First-principles data

PtNiTe2 (0001) surface (space group R3m); r²SCAN+rVV10; E_ads of OH (this calculation's functional): 0.83 eV